DFT results

Compound & Symmetry & System & Functional & Work function [eV] \\
\hline
PdTe$_5$ & P2/m, No. 10 & (10-1) facet, outermost layer half a plane of Te, subsurface Te and PdTe$_2$ & r²SCAN+rVV10 & 4.8 \\
MgTlY & P-62m, No. 189 & (11-21) facet, outermost layer half a plane of MgTl, subsurface Y & r2SCAN meta-GGA & 3.7 \\